We ran MACE-MPA-0 (machine-learned potential) on AsGaO2S (P4mm, No. 99) and found that its cell volume V is 72.10 Å³, its number of atoms in the cell is 5 and its volume per atom is 14.42 Å³. We ran r²SCAN+rVV10 on ErUTe4 (Imm2, No. 44) and found that its cell volume V is 362.3 Å³ and its number of atoms in the cell is 12. When SrFePbBi (I4/mmm, No. 139) is calculated with GGA-PBEsol (remark: not the ground state), the cell volume V is 434.0 Å³ and the number of formula units Z is 4. When CaCuAu3Al8 (C2/m, No. 12) is calculated with GGA-PBEsol, the cell volume V (Z = 2) is 435.1 Å³ and the volume per atom is 16.73 Å³. We ran r²SCAN+rVV10 on CsCu2Br3 (Cmcm, No. 63) and found that its cell volume V (24 atoms) is 669.8 Å³ and its volume per atom is 27.91 Å³. We ran MACE-MPA-0 (machine-learned potential) on MgAgInSe2S (P1) and found that its cell volume V (6 atoms) is 162.8 Å³. We ran MACE-MPA-0 (machine-learned potential) on Ru5PtAl6 (C2/m, No. 12) and found that its cell volume V (24 atoms) is 327.4 Å³. When LiCdPTe4 (I-4, No. 82) is calculated with GGA-PBEsol, the cell volume V (Z = 2) is 451.8 Å³.